First-principles data

Within r2SCAN, SnCo2Li2S5 [C2] is found to have a volume of the conventional unit cell of 406.8 Å³ and a number of atoms in the cell of 20.
scandium(III) sulfide [R-3c] was studied in vdW-DF, where its unit cell volume (hexagonal axes, Z = 6) equals 660.8 Å³.
Within optB88-vdW, HfS2O6 [P-3m1] is found to have a unit-cell volume (Z = 1) of 130.5 Å³ and a volume per atom of 14.50 Å³.
NdV2O6(IO3) [Pbcm] was studied in r2SCAN, where its unit cell volume (Z = 4) equals 734.2 Å³ and its volume per atom equals 14.12 Å³.
Within LAK, PbCdAs2 [P-4m2] is found to have a conventional cell volume (Z = 1) of 128.0 Å³.
IrTaGe [P-43m] was studied in MACE-MPA-0 (machine-learned potential), where its cell volume equals 227.6 Å³ and its number of formula units Z equals 4.
Within SevenNet-0 (machine-learned potential), AgAuCu2 [Pmm2] is found to have a volume of the conventional unit cell of 61.00 Å³, a number of atoms in the cell of 4 and a volume per atom of 15.25 Å³.
CoCu2F4 [P4122] was studied in PBE+U, where its volume of the conventional unit cell (28 atoms) equals 394.2 Å³.
Within PBE, RhCuAl2 [P4/mmm] is found to have a cell volume V (Z = 1) of 53.89 Å³.
InPtCoMg [P4/mmm] was studied in SevenNet-0 (machine-learned potential), where its unit-cell volume (16 atoms) equals 251.7 Å³ and its volume per atom equals 15.73 Å³.
CoBrF2 [C2/m] was studied in r2SCAN+U+rVV10, where its unit cell volume equals 130.0 Å³ and its number of formula units Z equals 2.
Within rev-vdW-DF2, Zr4C3N [Pm-3m] is found to have a unit cell volume (8 atoms) of 101.6 Å³.